Q: What does DFT (r2SCAN) give for Nb2RhGa3 (space group #194)?
A: The niobium 4d density of states at the Fermi energy per eV per niobium atom is 0.80, the rhodium 4d density of states at the Fermi energy per eV per rhodium atom is 0.65, the gallium 4s density of states at the Fermi energy per eV per gallium atom is 0.009 and the gallium 4p density of states at the Fermi energy per eV per gallium atom is 0.16.

Task: estimate the DFT (r2SCAN) result for Ti4Au2Ga5 (space group #10).
Answer: titanium 3d density of states at the Fermi energy per eV per titanium atom 0.87, gold 5d density of states at the Fermi energy per eV per gold atom 0.10, gallium 4s density of states at the Fermi energy per eV per gallium atom 0.016 and gallium 4p density of states at the Fermi energy per eV per gallium atom 0.13

Task: estimate the DFT (r2SCAN) result for Ca2Zn3Si (space group Fmmm).
Answer: calcium 3d density of states at the Fermi energy per eV per calcium atom 0.59, zinc 3d density of states at the Fermi energy per eV per zinc atom 0.008 and silicon 3p density of states at the Fermi energy per eV per silicon atom 0.46

Q: What does DFT (r2SCAN) give for Sr4Ag2Ga (space group #166)?
A: The strontium 4d density of states at the Fermi energy per eV per strontium atom is 0.55, the silver 4d density of states at the Fermi energy per eV per silver atom is 0.036, the gallium 4s density of states at the Fermi energy per eV per gallium atom is 0.020 and the gallium 4p density of states at the Fermi energy per eV per gallium atom is 1.23.